1. tetragonal LaIrPdP2 (P4/nmm), 193Ir Mössbauer effect: DFT (r2SCAN) isomeric shift of iridium referred to Ir metal 0.54 mm/s
2. tetragonal VPd2Pt (P4/mmm), -2.4% biaxial strain parallel to (100), zero out-of-plane strain: DFT (r2SCAN) DOS near E_F (about ±0.2 eV) 0.820 states/eV per atom, mean Fermi velocity ⟨v_F⟩ 2.989 10⁵ m/s, degree of spin polarisation around E_F 71.88 %, largest atomic spin magnetic moment 1.615 Bohr magnetons, strain-induced change in total energy 26.41 meV atom⁻¹, average of the two in-plane principal stresses (tension taken as positive) -12.86 GPa
3. cubic iron aluminate (FeAl2O4) (Fd-3m): revTPSS (remark: in its own antiferromagnetic order) magnetic moment per atom 0.00 μB/atom
4. tetragonal Sc2CoCu2 (I4/mmm): DFT (r2SCAN) (remark: metallic, and in good metals electrons carry most of the heat) bulk/shear modulus ratio 1.91, longitudinal speed of sound 5.49 km s⁻¹, transverse elastic wave velocity v_t 3.05 km s⁻¹, Debye velocity 3.40 km s⁻¹, Debye temperature (Θ_D) 409 K, minimum lattice thermal conductivity 1.1 W m⁻¹ K⁻¹
5. K4OBrI (I4mm): optB88-vdW cell volume per atom 32.5 Å^3/atom
6. monoclinic NaSmP2S6 (P21/c): DFT-PBEsol ΔH_f -0.96 eV per atom
7. K2CuC2O6 (Fdd2), at 6 GPa: HLE16 largest atomic spin magnetic moment 0.472 Bohr magnetons
8. tetragonal Pt4Cd3Al (I4/mmm): DFT (r2SCAN) DOS near E_F (about ±0.2 eV) 0.234 states/eV per atom, shear modulus (VRH average) 58.82 GPa, VRH Young's modulus 158.1 GPa, C11 223.2 GPa, C12 138.5 GPa, C13 139.7 GPa
9. tetragonal LaCoNiAs2 (P4/nmm), (112)-oriented surface, NSP calculation: DFT (r2SCAN) electron work function 3.78 eV
10. orthorhombic C9H5NO3 (Pbcn): r2SCAN+rVV10 EFG tensor eigenvalue V_zz for N -1.83 ×10²¹ V/m², asymmetry parameter η of the N EFG tensor 0.43, magnitude of C_Q(N) 0.903 MHz, highest nuclear quadrupole resonance frequency of nitrogen 0.774 MHz
11. triclinic C17H10N5O8S4 (P-1): optB86b-vdW (remark: doubtful) hole effective mass m_h* harmonically averaged over directions 2.943 mₑ
12. monoclinic Li4Ni3Fe(PO4)4 (Pm): r2SCAN+U Fe atomic magnetic moment μ(Fe) 3.45 Bohr magnetons